Simulation summary

Within r²SCAN, Cs₂AuCdSb (space group No. 194) is found to have a volume of 43.1 Å³ per atom.